Computed values

Calculations on Pd9Sb2Ti in P4/mmm, No. 123 with DFT (r2SCAN) yield a calculated band gap of 0.0 eV.
With B1WC, we obtain for BiRh2SbZr2 in P-4m2, No. 115 a calculated band gap of 1.8 eV.
Calculations on CoInNi4 in Pm with DFT-PBEsol yield a density of states within about 0.2 eV of the Fermi level of 1.257 states/eV per atom, a spin polarisation near the Fermi level of -63.42 % and a largest spin moment on one atom of 1.601 μB.
With r²SCAN+rVV10, we obtain for a-In19Ge13Se68 (remark: a learned potential made the glass) a density of 4.86 g/cm³.
With r²SCAN+U+rVV10, we obtain for C6H12CaCoO12 in C2/c a calculated least direct gap of 3.87 eV.
Calculations on B6C3ScTh2 in P6/mmm, No. 191 with DFT (r2SCAN) yield a field gradient Vzz (C) of 2.10 ×10²¹ V/m² and a field gradient's asymmetry (C) of 0.77.
Calculations on GePdTi in P-62m, No. 189 (+3.6% (0001) biaxial strain) with SevenNet-0 (machine-learned potential) yield a lowest optical phonon at the zone centre (negative if imaginary) of 62.15 cm⁻¹.
With r²SCAN+rVV10, we obtain for ZrTe (11-20) [P-6m2] grown on HfO2 (10-1) [P2_1/c] a shortest distance across of 1.95 Å and an interface dipole of 0.322 eV.
With DFT (r2SCAN), we obtain for a palladium atom occupying a rhodium lattice site (Pd(Rh)) (next to 4 Mg, 6 Rh and 4 Ti) in MgRh3Ti2 in P4/mmm, No. 123 (substitution level 1/12) a lattice constant a of 3.114 Å, a lattice constant c of 9.231 Å, a mean distance from the doped site to its 14 nearest neighbours of 2.881 Å and a change in volume per atom of 0.506 %.
With r²SCAN with spin–orbit coupling, we obtain for MgMnO6W in P4_2nm, No. 102 an orbital moments (spins along a, Mn) of -0.024 μB.
With DFT (r2SCAN), we obtain for Ag3GeO5Sc in Cc, No. 9 a density of 6.63 g/cm³, an energy above competing phases of 31 meV/atom and a cohesive energy of 4.64 eV/atom.
Calculations on a film of CuAl (001) [C2/m] on Ba2In2O5 (100) [Ima2] with r²SCAN+rVV10 with HSE06 band edges (remark: this method failed a lab check: a barrier's change between two metals on one substrate) yield an electron barrier of 0.398 eV and a hole barrier of 1.78 eV.
With DFT (r2SCAN), we obtain for CaMgSn in Pnma, No. 62 a mean Bader charge (Ca) of 1.37 e, a mean Bader charge (Mg) of 1.44 e and a mean Bader charge (Sn) of -2.80 e.
With DFT (r2SCAN), we obtain for CsCl-type AlY a colour CIELAB (L*) of 83, a colour CIELAB (a*) of -1, a colour CIELAB (b*) of 3 and a colour CIELAB (C*) of 3.
Calculations on Hf3Te2 (001) [I4/mmm] grown on BaF2 (111) [Fm-3m] with r²SCAN+rVV10 yield a shortest distance across of 3.35 Å and an interface dipole of 0.00 eV.
With MACE-MPA-0 (machine-learned potential), we obtain for Mg2Al2MnS6 in C2/m an energy of formation of -1.1 eV/atom.